crystal  space group  case  functional  result
monoclinic Cs₄RuO₅  C2, #5  -  r2SCAN meta-GGA  largest magnetic moment from the spin density integrated over an atomic sphere 0.87 μB
monoclinic MoZn₁₃  C2/m, #12  -  r2SCAN meta-GGA  unscreened Drude plasma energy 3.64 eV; smallest principal Drude plasma energy ħω_p 3.06 eV; ħω of the lowest plasmon 13.62 eV; total solar absorptance of an opaque surface 39 %; light transmittance τ_v of a 10 nm layer 14 %; energy width ΔE of the hyperbolic window 0.00 eV
monoclinic Mn₂NbSe₆  C2/m, #12  -  r2SCAN + SOC  niobium orbital moment m_orb for the [−0.60 0 1] spin direction -0.010 μB; orbital moment μ_L of Nb for b-axis magnetisation -0.015 μB
orthorhombic potassium tritelluride  Pnma, #62  Cs_K, 1 in 24  LC-ωPBE  calculated maximum gap around the Fermi energy 6.079 eV; calculated ε(lowest unoccupied) − ε(highest occupied) 6.079 eV
monoclinic TlUCl₅  C2/c, #15  -  HSE06 hybrid DFT  calculated direct gap E_g^dir 3.33 eV
orthorhombic Ca₂CuRhN₂  Pmmm, #47  -  r2SCAN meta-GGA  bulk modulus B_0 109 GPa
cubic Zr₃Zn  Pm3̄n, #223  -  r2SCAN meta-GGA  electron-phonon resistivity at 300 K 44.9 μΩ-cm
monoclinic AgIrTe₄  P2/m, #10  -  HSE06 hybrid DFT  calculated fundamental gap including spin–orbit effects 0.00 eV